DFT results

compound, space group, method, result
K4VP2I2, No. 84, DFT-r2SCAN, cell volume V 775.1 Å³; number of formula units Z 2
Cu2InAuSn2, No. 115, BLYP, cell volume V 137.4 Å³; number of atoms in the cell 6
FeSi-type PdAl, -, DFT-PBEsol, cell volume V 114.1 Å³; number of formula units Z 4
CaCoF6, No. 2, r2SCAN+U, cell volume V 104.7 Å³; number of formula units Z 1
Ga2InHf2N5, R-3m, DFT-PBE, "cell volume V (hexagonal axes, 30 atoms) 374.7 Å³"
SrIBr, No. 189, r2SCAN+rVV10, cell volume V 297.4 Å³; number of atoms in the cell 9; volume per atom 33.04 Å³
YTi2Ga4, I4/mmm, DFT-r2SCAN, cell volume V (Z = 2) 247.4 Å³
ThZrFe4, No. 216, DFT-r2SCAN, cell volume V (Z = 4) 388.6 Å³; volume per atom 16.19 Å³
D019 WIr3, -, DFT-PBEsol, cell volume V (Z = 2) 114.4 Å³; volume per atom 14.29 Å³
FeGa2Ge, No. 63, DFT-r2SCAN, cell volume V (16 atoms) 244.8 Å³; volume per atom 15.30 Å³
HfZr3N4, P4/mmm, DFT-PBEsol, cell volume V (8 atoms) 93.58 Å³
Hf4Ta2O13, No. 2, DFT-HSE06, cell volume V 402.0 Å³; number of formula units Z 2; volume per atom 10.58 Å³
Co2Ni2SiGe3, Pm, SevenNet-l3i5 (machine-learned potential), cell volume V (8 atoms) 104.3 Å³; volume per atom 13.04 Å³
MgCdGa4O8, F-43m, DFT-PBE, cell volume V 639.5 Å³; number of atoms in the cell 56
Ti2WSi2, No. 127, AM05, cell volume V 143.4 Å³; number of formula units Z 2; volume per atom 14.34 Å³
Cs3YbF6, No. 225, r2SCAN+rVV10, cell volume V (Z = 4) 935.3 Å³
Fe13Co2Ir, No. 123, DFT-r2SCAN, cell volume V 189.3 Å³; number of formula units Z 1
GaAl3N3Sb, No. 156, rVV10, cell volume V 120.0 Å³; number of atoms in the cell 8
NiAuIn4, No. 123, DFT-PBEsol, cell volume V (6 atoms) 126.8 Å³
CaTaNb2O6, No. 38, DFT (LDA), cell volume V (Z = 2) 241.1 Å³
Nd2IrCu, No. 11, DFT-r2SCAN, cell volume V (Z = 2) 186.1 Å³; volume per atom 23.26 Å³
A15 V3Ga, -, HSE12s, cell volume V 105.8 Å³; number of formula units Z 2
HfZrTiGeO8, No. 16, DFT-r2SCAN, cell volume V 123.9 Å³; number of atoms in the cell 12
LaSbSe, No. 129, HSEsol, cell volume V (6 atoms) 163.0 Å³